First-principles data

- InAsSe₃ (C2/m), hole carriers: r²SCAN + SOC (remark: The undoped crystal's own electrons and holes change the coefficient by 10 μV/K or more up to 10¹⁹ per cm³ at 600 K and up to 10²⁰ at 900 K, and the second set's often at heavier doping and lower temperature too. Those values, of which some even have their sign reversed, hang on the gap, and on giving electrons and holes the same relaxation time. r2SCAN usually makes a gap too narrow. HSE06 gives these bands a gap of 0.87 eV) 900 K Seebeck coefficient when doped to 1e+20 carriers per cubic centimeter 257 uV/K
- HfOSe (P2₁3), electron transport: r²SCAN + SOC 900 K Seebeck coefficient when doped to 1e+18 carriers per cubic centimeter -760 uV/K, 900 K Seebeck coefficient when doped to 1e+19 carriers per cubic centimeter -562 uV/K, 900 K Seebeck coefficient when doped to 1e+20 carriers per cubic centimeter -365 uV/K, 900 K Seebeck coefficient when doped to 1e+21 carriers per cubic centimeter -177 uV/K